Simulation summary

formula	symmetry	functional	result
CoPt₄Zn	P4/mmm	GGA-PBEsol	volume of the conventional unit cell 83.85 Å³; number of atoms in the cell 6
CsSiF5	Imm2	HSE	volume of the conventional unit cell 362.2 Å³; number of formula units Z 2